Simulation summary

* orpiment (arsenic(III) sulfide): r2SCAN+rVV10 average on-site IFC (As) 178 N/m, average on-site IFC (S) 130 N/m
* Cu2ScInO4 (space group P-3m1): r2SCAN average on-site IFC (Cu) 173 N/m, average on-site IFC (Sc) 218 N/m, average on-site IFC (In) 280 N/m, average on-site IFC (O) 217 N/m
* Hf5Ga2C3 (space group R-3m, No. 166): r2SCAN average on-site IFC (Hf) 265 N/m, average on-site IFC (Ga) 80 N/m, average on-site IFC (C) 242 N/m
* Na4RuH6 (space group R-3c, No. 167): r2SCAN average on-site IFC (Na) 45 N/m, average on-site IFC (Ru) 392 N/m, average on-site IFC (H) 67 N/m
* dinickel silicide (space group Pnma, No. 62): r2SCAN average on-site IFC (Ni) 160 N/m, average on-site IFC (Si) 184 N/m
* Ca2MnTiO6 (space group P21/c): r2SCAN+U average on-site IFC (Ca) 123 N/m, average on-site IFC (Mn) 438 N/m, average on-site IFC (Ti) 317 N/m, average on-site IFC (O) 198 N/m
* inverse Heusler Fe2NiSi: r2SCAN average on-site IFC (Fe) 200 N/m, average on-site IFC (Ni) 149 N/m, average on-site IFC (Si) 149 N/m
* ZnAs2 (space group P21/c): r2SCAN average on-site IFC (Zn) 104 N/m, average on-site IFC (As) 171 N/m